According to r2SCAN meta-GGA, N2NbTa (#25) has a unit cell volume (4 atoms) of 43.27 Å³ and a volume per atom of 10.82 Å³.

According to N12, Ga3Hf5 (#123) has a unit cell volume of 150.8 Å³ and a number of atoms in the cell of 8.

According to DFT (PBEsol), NiTi2W (#65) has a unit cell volume of 115.1 Å³, a number of atoms in the cell of 8 and a volume per atom of 14.39 Å³.

At the optB86b-vdW level, AgY3 (#123) shows a unit cell volume (Z = 1) of 110.2 Å³.

At the r2SCAN meta-GGA level, SrMo2O5 (R3m) shows a unit cell volume (hexagonal axes, Z = 12) of 1149 Å³.

At the HSEsol level, ScCuIn (P63/mmc) shows a unit cell volume of 110.4 Å³, a number of atoms in the cell of 6 and a volume per atom of 18.39 Å³.

At the RPBE level, RhSi (#14) shows a unit cell volume of 109.2 Å³ and a number of formula units Z of 4.

According to DFT (PBEsol), In3Sn (#221) has a unit cell volume (Z = 1) of 104.4 Å³ and a volume per atom of 26.10 Å³.

According to r2SCAN meta-GGA, GaSb (Fm-3m) has a unit cell volume (8 atoms) of 189.2 Å³.

According to r2SCAN meta-GGA, CrB4 (Pnnm) has a unit cell volume (Z = 2) of 72.90 Å³ and a volume per atom of 7.290 Å³.

According to DFT (PBE), MgN2Si (#187) has a unit cell volume (Z = 1) of 40.22 Å³.

According to DFT (PBEsol), Zr2Ir3AlGe (R3m) has a unit cell volume (hexagonal axes) of 355.7 Å³ and a number of formula units Z of 3.

At the r2SCAN meta-GGA level, CaGeIn (#189) shows a unit cell volume (Z = 3) of 220.9 Å³.

At the DFT (PBEsol) level, GeP4SnZn2 (#82) shows a unit cell volume of 335.5 Å³ and a number of formula units Z of 2.

At the DFT-LDA level, InN3Sc2 (#12) shows a unit cell volume (Z = 4) of 274.3 Å³.

At the MACE-MPA-0+D3(BJ) (machine-learned potential) level, orthorhombic AlKO2 shows a unit cell volume (64 atoms) of 923.8 Å³.